tetragonal Tl3NiF5 (P4/mmm)
functional: r2SCAN+U
conventional cell volume: 158.1 Å³
number of formula units Z: 1
volume per atom: 17.57 Å³

monoclinic AuSn (P2_1/m)
functional: PET-OMat-S (machine-learned potential)
conventional cell volume: 90.86 Å³
number of formula units Z: 2

tetragonal Os4Ga (I4/m)
functional: DFT-PBEsol
conventional cell volume (Z = 2): 139.7 Å³

monoclinic Ta2NiPdAl2 (C2/m)
functional: r2SCAN+rVV10
conventional cell volume: 174.4 Å³
number of formula units Z: 2